{"compound": "scandium tin oxide (Sc2SnO5)", "space_group": "Cmc2_1, #36", "method": "r2SCAN", "volume of the unit cell [Å³]": 378.0, "number of formula units Z": 4, "volume per atom [Å³]": 11.81}
{"compound": "La3O4Cl", "space_group": "P4/mmm", "method": "r2SCAN", "volume of the unit cell [Å³]": 156.0, "number of formula units Z": 1}
{"compound": "As5AlN3P3", "space_group": "P3m1, #156", "method": "r2SCAN", "volume of the unit cell (Z = 1) [Å³]": 245.9}
{"compound": "copper rhodium titanium oxide (Cu2RhTiO6)", "space_group": "P-1, #2", "method": "r2SCAN", "volume of the unit cell [Å³]": 835.2, "number of formula units Z": 8}
{"compound": "K2Pb3O4", "space_group": "P1", "method": "r2SCAN", "volume of the unit cell [Å³]": 602.9, "number of atoms in the cell": 27}
{"compound": "MgSiTa2O8", "space_group": "P2, #3", "method": "r2SCAN", "volume of the unit cell [Å³]": 121.5, "number of atoms in the cell": 12}
{"compound": "Co4P4SeS3", "space_group": "R3, #146", "method": "HSE06", "volume of the unit cell (hexagonal axes, 36 atoms) [Å³]": 479.8}
{"compound": "SrPb2Hf3O9", "space_group": "Cmmm", "method": "r2SCAN", "volume of the unit cell [Å³]": 417.8, "number of atoms in the cell": 30}
{"compound": "Mg2Cd2Zn2Te5S", "space_group": "C2, #5", "method": "r2SCAN", "volume of the unit cell (24 atoms) [Å³]": 732.0}
{"compound": "CdAg", "space_group": "P4/nmm", "method": "r2SCAN", "volume of the unit cell (4 atoms) [Å³]": 76.01}
{"compound": "SbOF", "space_group": "C2221", "method": "PBE", "volume of the unit cell (Z = 8) [Å³]": 434.4}
{"compound": "lithium osmium calcium oxide (LiOsCa2O6)", "space_group": "Fm-3m, #225", "method": "MACE-MPA-0 (machine-learned potential)", "volume of the unit cell [Å³]": 465.5, "number of formula units Z": 4, "volume per atom [Å³]": 11.64}
{"compound": "intermetallic Mo3Ir", "space_group": "P3m1, #156", "method": "PBEsol", "volume of the unit cell [Å³]": 181.3, "number of formula units Z": 3}
{"compound": "palladium iridium germanide (PdIrGe)", "space_group": "P4/nmm, #129", "method": "PBEsol", "volume of the unit cell [Å³]": 92.24, "number of atoms in the cell": 6}
{"compound": "intermetallic Cs2CdPb", "space_group": "Cmcm, #63", "method": "r2SCAN", "volume of the unit cell [Å³]": 767.2, "number of formula units Z": 4, "volume per atom [Å³]": 47.95}
{"compound": "ZnInPSe", "space_group": "R3m, #160", "method": "r2SCAN", "volume of the unit cell (hexagonal axes) [Å³]": 293.0, "number of atoms in the cell": 12}